formula; space group; system; functional; calculated smallest direct gap [eV]
ClCuO2Sr2; R-3m; -; r2SCANh; 3.882
C8H8O2Te2; P-1; +1% biaxial strain in the (001) plane; HSE06+D3; 1.302
Ge2S3TeZn2; Cm; -; GAM; 0.868
ordered Ta1.5Nb0.5O3; P-1; -; r2SCANh; 1.075